## AcCrOsO6 (#149)
r²SCAN+U results
unit cell volume (9 atoms): 123.8 Å³
volume per atom: 13.75 Å³

## cupric chloride (#123)
PBE+D3(BJ) results
volume of the conventional unit cell: 75.38 Å³
number of atoms in the cell: 3

## HfSbPS6 (#14)
r²SCAN+rVV10 results
cell volume (36 atoms): 872.6 Å³

## Rb2SCl4 (#139)
AM05 results
cell volume (14 atoms): 477.8 Å³